First-principles data

* CoZnF4 in P2_1/c, #14: r2SCAN+U electric field gradient (EFG) Vzz at zinc nuclei 2.10 ×10²¹ V/m², asymmetry parameter η of the Zn EFG tensor 0.24, size of the Zn NMR quadrupolar coupling CQ 6.20 MHz, highest-frequency Zn NQR line 1.84 MHz, electric field gradient (EFG) Vzz at cobalt nuclei -9.74 ×10²¹ V/m², asymmetry parameter η of the Co EFG tensor 0.08
* PtSi in I4/mcm, #140: DFT-r2SCAN electric field gradient (EFG) Vzz at silicon nuclei 2.48 ×10²¹ V/m², asymmetry parameter η of the Si EFG tensor 0.55
* MoPt6Ga in P4/mmm: DFT-r2SCAN electric field gradient (EFG) Vzz at molybdenum nuclei -1.65 ×10²¹ V/m², asymmetry parameter η of the Mo EFG tensor 0.00, size of the Mo NMR quadrupolar coupling CQ 0.879 MHz, highest-frequency Mo NQR line 0.264 MHz, electric field gradient (EFG) Vzz at gallium nuclei 0.21 ×10²¹ V/m², asymmetry parameter η of the Ga EFG tensor 0.00
* Zn2ZrMg in P4/mmm, #123: DFT-r2SCAN electric field gradient (EFG) Vzz at magnesium nuclei -0.14 ×10²¹ V/m², asymmetry parameter η of the Mg EFG tensor 0.00, size of the Mg NMR quadrupolar coupling CQ 0.680 MHz, highest-frequency Mg NQR line 0.204 MHz, electric field gradient (EFG) Vzz at zirconium nuclei 3.00 ×10²¹ V/m², asymmetry parameter η of the Zr EFG tensor 0.00
* UCaBa2S6 in P2_1/c, #14: r2SCAN+rVV10 electric field gradient (EFG) Vzz at barium nuclei -4.34 ×10²¹ V/m², asymmetry parameter η of the Ba EFG tensor 0.38, size of the Ba NMR quadrupolar coupling CQ 24.8 MHz, highest-frequency Ba NQR line 12.7 MHz, electric field gradient (EFG) Vzz at calcium nuclei 0.45 ×10²¹ V/m², asymmetry parameter η of the Ca EFG tensor 0.69
* Mo2SrGe2C in P4/mmm, #123: DFT-r2SCAN electric field gradient (EFG) Vzz at carbon nuclei 2.79 ×10²¹ V/m², asymmetry parameter η of the C EFG tensor 0.00
* NpLi3Sb2Se6 in C2/m, #12: DFT-r2SCAN electric field gradient (EFG) Vzz at antimony nuclei -1.25 ×10²¹ V/m², asymmetry parameter η of the Sb EFG tensor 0.12, size of the Sb NMR quadrupolar coupling CQ 16.4 MHz, highest-frequency Sb NQR line 4.90 MHz
* AgBa2P in R-3m, #166: r2SCAN+rVV10 electric field gradient (EFG) Vzz at phosphorus nuclei 1.25 ×10²¹ V/m², asymmetry parameter η of the P EFG tensor 0.00